Calculated properties

r²SCAN gives Ca$_{2}$Os$_{2}$O$_{7}$ [C2] a net magnetisation per formula unit of 0.00 μB.
HSE gives Cu2AlFeS4 [I-4] (remark: another spin order may be lower) a net magnetisation per formula unit of 5.00 μB.